{"formula": "Ru2AlSc", "sg": "Fm-3m, #225", "xc": "PET-OMAD-S (machine-learned potential)", "mean linear thermal expansion coefficient at 300 K [10⁻⁶/K]": 8.407, "mean Grüneisen parameter at 300 K": 1.610, "heat capacity at constant pressure at 300 K [J/(mol K)]": 92.64, "entropy at 298.15 K [J/(mol K)]": 114.44}
{"formula": "W2V2TaSi10", "sg": "I4/mmm, #139", "xc": "r²SCAN", "energy above hull [meV/atom]": 46, "cohesive energy [eV/atom]": 5.68, "states at Fermi level [per eV per atom]": 0.25, "unenhanced Sommerfeld coefficient [mJ/(mol K²)]": 8.8, "density [g/cm³]": 7.76, "formation energy with spin-orbit coupling [eV/atom]": -0.347}
{"formula": "PtAg3Zn4", "sg": "P4/mmm", "xc": "r²SCAN", "energy above hull [meV/atom]": 57, "cohesive energy [eV/atom]": 2.70, "states at Fermi level [per eV per atom]": 0.24, "unenhanced Sommerfeld coefficient [mJ/(mol K²)]": 4.48, "density [g/cm³]": 10.66, "formation energy with spin-orbit coupling [eV/atom]": -0.171}
{"formula": "Al3Rh2", "sg": "I4/mmm, #139", "xc": "PBEsol+DMFT", "electronic heat capacity coefficient γ [mJ/(mol K²)]": 7.185}
{"formula": "MnYS3", "sg": "Pnma, #62", "xc": "r²SCAN", "isochoric heat capacity (50 K) [J/(mol K)]": 26.5, "isochoric heat capacity (100 K) [J/(mol K)]": 67.0, "isochoric heat capacity (200 K) [J/(mol K)]": 103.5, "isochoric heat capacity (298 K) [J/(mol K)]": 114.0, "isochoric heat capacity (600 K) [J/(mol K)]": 122.0, "isochoric heat capacity (1000 K) [J/(mol K)]": 123.5}
{"formula": "CrAgF6", "sg": "P-1, #2", "xc": "r²SCAN+U", "vibrational entropy (50 K) [J/(mol K)]": 21.6, "vibrational entropy (100 K) [J/(mol K)]": 61.6, "vibrational entropy (200 K) [J/(mol K)]": 136.8, "vibrational entropy (298 K) [J/(mol K)]": 197.6, "vibrational entropy (600 K) [J/(mol K)]": 322.4, "vibrational entropy (1000 K) [J/(mol K)]": 420.8}
{"formula": "AlCu3Sc4", "sg": "P4/mmm, #123", "xc": "r²SCAN", "energy above hull [meV/atom]": 23, "cohesive energy [eV/atom]": 4.23, "states at Fermi level [per eV per atom]": 0.59, "unenhanced Sommerfeld coefficient [mJ/(mol K²)]": 11.20, "density [g/cm³]": 4.67}
{"formula": "AlZn2PdSr", "sg": "Imm2, #44", "xc": "r²SCAN", "energy above hull [meV/atom]": 61, "cohesive energy [eV/atom]": 2.95, "states at Fermi level [per eV per atom]": 0.49, "unenhanced Sommerfeld coefficient [mJ/(mol K²)]": 5.75, "density [g/cm³]": 5.79}
{"formula": "Pt3NiLa2P4", "sg": "P-4m2, #115", "xc": "r²SCAN", "energy above hull [meV/atom]": 95, "cohesive energy [eV/atom]": 5.42, "states at Fermi level [per eV per atom]": 0.31, "unenhanced Sommerfeld coefficient [mJ/(mol K²)]": 7.3, "density [g/cm³]": 9.91, "formation energy with spin-orbit coupling [eV/atom]": -1.105}
{"formula": "IrRuCaSi2", "sg": "I-4m2, #119", "xc": "r²SCAN", "energy above hull [meV/atom]": 0.0, "cohesive energy [eV/atom]": 5.90, "states at Fermi level [per eV per atom]": 0.49, "unenhanced Sommerfeld coefficient [mJ/(mol K²)]": 5.75, "density [g/cm³]": 7.71, "formation energy with spin-orbit coupling [eV/atom]": -0.918}
{"formula": "SrMn2N3", "sg": "Cmcm", "xc": "PBEsol+DMFT", "electronic heat capacity coefficient γ [mJ/(mol K²)]": 13.950}
{"formula": "Ti3Al", "sg": "Pmmn", "xc": "GGA-PBEsol", "lowest optical phonon at the zone centre (negative if imaginary) [cm⁻¹]": 126.4, "mean linear thermal expansion coefficient at 300 K [10⁻⁶/K]": 8.354, "mean Grüneisen parameter at 300 K": 1.270, "heat capacity at constant pressure at 300 K [J/(mol K)]": 94.16, "entropy at 298.15 K [J/(mol K)]": 106.92, "measured": "Ti3Al (D0_19, P63/mmc): linear thermal expansion coefficient = 12 10⁻⁶/K"}
{"formula": "Zr3Ba4O10", "sg": "I4/mmm, #139", "xc": "r²SCAN", "vibrational entropy (50 K) [J/(mol K)]": 42, "vibrational entropy (100 K) [J/(mol K)]": 141, "vibrational entropy (200 K) [J/(mol K)]": 316, "vibrational entropy (298 K) [J/(mol K)]": 450, "vibrational entropy (600 K) [J/(mol K)]": 719, "vibrational entropy (1000 K) [J/(mol K)]": 930}
{"formula": "Pd2ScY", "sg": "P4/mmm, #123", "xc": "PBEsol+DMFT", "electronic heat capacity coefficient γ [mJ/(mol K²)]": 5.896}
{"formula": "B2 AgSc", "sg": "Pm-3m, #221", "xc": "r²SCAN", "isochoric heat capacity (50 K) [J/(mol K)]": 22.2, "isochoric heat capacity (100 K) [J/(mol K)]": 37.6, "isochoric heat capacity (200 K) [J/(mol K)]": 46.2, "isochoric heat capacity (298 K) [J/(mol K)]": 48.2, "isochoric heat capacity (600 K) [J/(mol K)]": 49.4, "isochoric heat capacity (1000 K) [J/(mol K)]": 49.8}
{"formula": "Ga2Ti6P", "sg": "P-62m, #189", "xc": "r²SCAN", "energy above hull [meV/atom]": 0.0, "cohesive energy [eV/atom]": 4.85, "states at Fermi level [per eV per atom]": 0.68, "unenhanced Sommerfeld coefficient [mJ/(mol K²)]": 14.49, "density [g/cm³]": 5.32}